Computed values

r2SCAN+rVV10 gives MnRhTe [F-43m] a conventional cell volume of 228.4 Å³ and a number of formula units Z of 4.
GGA-PBE gives As2Ga3In3N4 [P3m1] a conventional cell volume of 211.9 Å³ and a number of formula units Z of 1.
GGA-PBEsol gives AgGeInSe4 [I-4] a conventional cell volume of 356.0 Å³ and a number of atoms in the cell of 14.
BEEF-vdW predicts that InSSb3Te5 [Cm] has a conventional cell volume of 669.8 Å³ and a number of atoms in the cell of 20.
r2SCAN+rVV10 predicts that Y4C2Cl5 [C2/m] has a conventional cell volume (Z = 2) of 477.2 Å³.
r²SCAN predicts that AuNi3 [Pm-3m] has a conventional cell volume (Z = 1) of 49.15 Å³.
HISS gives BiNi4SbSn2 [I4/mmm] a conventional cell volume (Z = 2) of 286.0 Å³.
r2SCAN+D4 gives Cu2I6Te [R-3] a conventional cell volume (hexagonal axes) of 963.7 Å³ and a number of formula units Z of 3.
r²SCAN gives cubic LiSbZn a conventional cell volume (Z = 4) of 255.4 Å³.
GGA-PBEsol predicts that As3Ni4Si [P-6m2] has a conventional cell volume (8 atoms) of 107.7 Å³.
r²SCAN gives BeCuLiS4Sn [I-4] a conventional cell volume of 302.6 Å³ and a number of atoms in the cell of 16.
MACE-MPA-0+D3(BJ) (machine-learned potential) gives O3SnSr [P4/mbm] a conventional cell volume of 134.5 Å³ and a number of formula units Z of 2.
PBE0 gives BiBO3 [P21/c] a conventional cell volume (Z = 4) of 265.6 Å³.
HSE predicts that CuSSb [Pnma] has a conventional cell volume of 274.7 Å³ and a number of atoms in the cell of 12.
r²SCAN gives Mo3OS5 [Cmc21] a conventional cell volume (36 atoms) of 657.0 Å³ and a volume per atom of 18.25 Å³.
GGA-PBE predicts that CdZnO2 [Pmn21] has a conventional cell volume (8 atoms) of 115.8 Å³.
r2SCAN+rVV10 gives Al2In3N2P3 [Imm2] a conventional cell volume of 376.9 Å³, a number of formula units Z of 2 and a volume per atom of 18.85 Å³.
GGA-PBEsol gives CdLi2Pb2Sn [R3m] a conventional cell volume (hexagonal axes) of 422.0 Å³ and a number of atoms in the cell of 18.
r²SCAN gives LaCuOTe [P21/m] a conventional cell volume of 163.8 Å³ and a number of atoms in the cell of 8.
r²SCAN predicts that O3SrTe [R-3] has a conventional cell volume (hexagonal axes, Z = 18) of 1797 Å³.
PBE+D3(BJ) gives Mo2NbS6 [Cm] a conventional cell volume (Z = 2) of 312.3 Å³.
MS2 gives AlO6SrTiY [Pc] a conventional cell volume of 219.0 Å³, a number of formula units Z of 2 and a volume per atom of 10.95 Å³.
PET-OMat-S (machine-learned potential) predicts that CaRu2Zr2 [I4/mmm] has a conventional cell volume (Z = 2) of 223.0 Å³.
r2SCAN+rVV10 gives MgSb2SiTe6 [Pnma] a conventional cell volume (Z = 4) of 1361 Å³.